compound	space group	system	method	result
Hf$_{3}$Fe$_{2}$Ni	P4/mmm	-	DFT-r2SCAN	density of states within about 0.4 eV of the Fermi energy 0.685 states/eV per atom
ordered W$_{0.8}$Mo$_{0.2}$	Fmmm	uniaxially strained by +0.8% along [010]	EAM (force field)	cell volume per atom 16 A^3/atom